First-principles data

According to DFT (PBEsol), GaPtSr (P2₁3) has a unit cell volume (Z = 4) of 296.2 Å³.
According to MACE-MPA-0 (machine-learned potential), ZrWNb2 (Fm-3m) has a conventional cell volume (16 atoms) of 295.6 Å³.
At the DFT (PBEsol) level, HgCd₅S₃Te₃ (P3m1) shows a volume of the unit cell of 353.9 Å³ and a number of atoms in the cell of 12.
According to r2SCAN+rVV10, In₂PbS₂Te₂ (R3m) has a conventional cell volume (hexagonal axes, 21 atoms) of 580.6 Å³.
At the DFT (r2SCAN) level, Ti₂CN (P3̄m1) shows a cell volume of 39.64 Å³ and a number of atoms in the cell of 4.
According to r2SCAN+rVV10, 2H-MoTe₂ has a unit cell volume of 154.1 Å³ and a number of formula units Z of 2.
According to DFT (r2SCAN), NbSbO₄ (P1̄) has a cell volume V of 334.3 Å³ and a number of atoms in the cell of 24.
At the DFT (PBEsol) level, Zr₂Hf₂O (P4/mmm) shows a volume of the unit cell of 89.70 Å³ and a number of atoms in the cell of 5.
According to r2SCAN+D3, TiN has a cell volume V (Z = 4) of 74.88 Å³.
At the r2SCAN+D3(BJ) level, SnZrS₂Se₂ (Cm) shows a volume of the conventional unit cell of 296.6 Å³ and a number of formula units Z of 2.
According to DFT (PBEsol), W₃Zr₃N₄ (C2) has a volume of the unit cell (20 atoms) of 249.6 Å³ and a volume per atom of 12.48 Å³.
According to r2SCAN+rVV10, Ag₅CsTe₃ (P4₂/mnm) has a conventional cell volume of 972.0 Å³, a number of formula units Z of 4 and a volume per atom of 27.00 Å³.
According to optB88-vdW, BiLi₂CsBr₆ (R3̄) has a unit cell volume (hexagonal axes, 30 atoms) of 1055 Å³.
According to hybrid DFT (HSE06), VCu₂O₅ (P1̄) has a volume of the conventional unit cell of 199.0 Å³ and a number of atoms in the cell of 16.
According to EAM (force field), CuAu (Pm3̄m) has a unit cell volume (Z = 1) of 28.47 Å³.
At the DFT (r2SCAN) level, Y₂PSe (Cmcm) shows a unit-cell volume (16 atoms) of 378.7 Å³.
According to DFT (PBEsol), Ag₂Pd₅Ta (Fmmm) has a cell volume of 488.8 Å³ and a number of formula units Z of 4.
According to DFT (r2SCAN), Rh₅Ge₃ (R3̄m) has a cell volume (hexagonal axes) of 363.4 Å³ and a number of atoms in the cell of 24.
According to DFT (PBEsol), BaCdH4 (P21/m) has a volume of the conventional unit cell (12 atoms) of 172.1 Å³.
At the hybrid DFT (HSE06) level, Ga₅As₄Sb (Cm) shows a unit cell volume of 481.2 Å³ and a number of formula units Z of 2.
At the DFT (r2SCAN) level, Ru₃Si (P4/mmm) shows a unit cell volume of 208.0 Å³ and a number of formula units Z of 4.
According to PET-MAD-S 1.6+D3(BJ) (machine-learned potential), BaI₂ (P3̄m1) has a volume of the unit cell of 152.2 Å³ and a number of atoms in the cell of 3.
According to DFT (r2SCAN), Ga₃BP₄ (I4̄2m) has a volume of the unit cell (Z = 4) of 568.2 Å³ and a volume per atom of 17.76 Å³.
According to DFT (PBEsol), SnO₂ (P4₂/nmc) has a conventional cell volume of 68.43 Å³ and a number of atoms in the cell of 6.